| formula | symmetry | method | remark | result |
|---|---|---|---|---|
| cubic VIr2Ga | Fm-3m, No. 225 | PET-OMat-S (machine-learned potential) | - | volume of the unit cell 228.6 Å³; number of atoms in the cell 16 |
| diamond-cubic Ge | - | CHGNet 0.3.0 (machine-learned potential) | - | unit-cell volume (8 atoms) 191.0 Å³; volume per atom 23.87 Å³ |
| infinite-layer SrCuO2 | P4/mmm, No. 123 | MACE-MPA-0 (machine-learned potential) | - | unit cell volume 54.36 Å³; number of atoms in the cell 4; volume per atom 13.59 Å³ |
| Ag2CuPTe4 | I-4 | HSEsol | - | unit cell volume 444.2 Å³; number of formula units Z 2 |
| tetragonal CoNiAl2 | P4/mmm, No. 123 | DFT-PBE | - | volume of the conventional unit cell (4 atoms) 47.63 Å³ |
| tetragonal Rb5AuO2Te | P4/mmm, No. 123 | OFR2 | - | cell volume V 296.7 Å³; number of formula units Z 1 |
| orthorhombic HfWSi | Pnma, No. 62 | DFT-r2SCAN | - | cell volume V (12 atoms) 197.3 Å³ |
| tetragonal Fe3B | I-4, No. 82 | DFT-r2SCAN | - | volume of the unit cell (32 atoms) 314.6 Å³; volume per atom 9.830 Å³ |
| rhombohedral SrTi2HfO6 | R32, No. 155 | DFT-PBE | - | conventional cell volume (hexagonal axes, Z = 3) 358.0 Å³ |
| tetragonal PrNiRhAs2 | P4/nmm, No. 129 | DFT-r2SCAN | - | volume of the conventional unit cell (10 atoms) 173.7 Å³; volume per atom 17.37 Å³ |
| Sr5Sb3O12 | P-1 | DFT-PBEsol | - | cell volume (Z = 1) 291.2 Å³ |
| CdI2-type HfS2 | - | r2SCAN+D4 | - | volume of the unit cell 68.34 Å³; number of atoms in the cell 3 |
| triclinic C12H15Br3 | P-1, No. 2 | r2SCAN+rVV10 | - | conventional cell volume 622.2 Å³; number of atoms in the cell 60 |
| Ru2Ni6SiGe3 | Pm | PET-OMat-S (machine-learned potential) | - | unit-cell volume 148.6 Å³; number of formula units Z 1 |
| Zn3HgS4 | P-43m | rev-vdW-DF2 | - | volume of the conventional unit cell (8 atoms) 172.5 Å³; volume per atom 21.56 Å³ |
| tetragonal Pt4GeSi | P4/mmm, No. 123 | HISS | - | unit cell volume 94.45 Å³; number of formula units Z 1; volume per atom 15.74 Å³ |
| trigonal In3Sn2 | P-3m1, No. 164 | MACE-MPA-0 (machine-learned potential) | - | volume of the unit cell (5 atoms) 150.0 Å³ |
| monoclinic Y4Ga2O | P21/m, No. 11 | DFT-r2SCAN | - | conventional cell volume (14 atoms) 341.6 Å³ |
| monoclinic Cd5V3O(PO4)6 | C2/c, No. 15 | r2SCAN+U | - | unit cell volume (Z = 4) 1883 Å³; volume per atom 12.07 Å³ |
| Ti8W | I4/mmm | DFT-HSE06 | - | unit cell volume (Z = 2) 308.0 Å³ |
| tetragonal LaScRh | P4/nmm, No. 129 | HSE12 | - | unit cell volume (6 atoms) 143.8 Å³ |
| rhombohedral InTe | R3m, No. 160 | PBE+D3(BJ) | - | volume of the conventional unit cell (hexagonal axes, 12 atoms) 422.1 Å³; volume per atom 35.17 Å³ |
| cubic Hf6WSi | Pm-3, No. 200 | DFT-HSE06 | - | cell volume V (8 atoms) 162.3 Å³ |
| rhombohedral InAlO3 | R3c, No. 161 | MACE-MPA-0 (machine-learned potential) | - | unit cell volume (hexagonal axes, Z = 6) 316.6 Å³ |
| cubic SnCl4 | P-43m, No. 215 | rev-vdW-DF2 | doubtful: two programs disagree under rev-vdW-DF2 | volume of the unit cell (Z = 1) 149.6 Å³; volume per atom 29.93 Å³ |
| tetragonal Ga8AlInAs10 | P-4, No. 81 | GFN1-xTB (tight binding) | - | volume of the unit cell 478.0 Å³; number of formula units Z 1 |
| cubic BaLaMgAsO6 | F-43m, No. 216 | DFT-r2SCAN | - | volume of the unit cell (Z = 4) 479.2 Å³; volume per atom 11.98 Å³ |
| monoclinic SrCuMnTe3 | P21/m, No. 11 | r2SCAN+rVV10 | - | conventional cell volume 328.9 Å³; number of formula units Z 2 |
| CsBaGaSnTe4 | P21/c | r2SCAN+rVV10 | - | cell volume 1253 Å³; number of formula units Z 4 |
| Sc2WAl3 | P4/mmm | DFT-r2SCAN | - | unit cell volume (Z = 1) 106.0 Å³; volume per atom 17.66 Å³ |
| monoclinic HfMoO5 | Pm, No. 6 | DFT (LDA) | - | unit-cell volume (Z = 1) 91.00 Å³ |
| epsilon-FeSi | - | PET-OMAD-S (machine-learned potential) | - | conventional cell volume 85.31 Å³; number of formula units Z 4 |